DFT results

r2SCAN meta-GGA gives Co3CaO6 (space group Cm, #8) a volume of the unit cell (20 atoms) of 221.6 Å³.